Calculated properties

We ran r2SCAN meta-GGA on Ti3Ni4Bi2Sb2 (space group I-42m) and found that its ratio of bulk modulus to shear modulus is 1.89, its vl is 4.90 km/s, its shear sound velocity is 2.73 km/s, its Debye velocity is 3.04 km/s, its θ_Debye is 339 K and its κ_min is 0.81 W/(m K).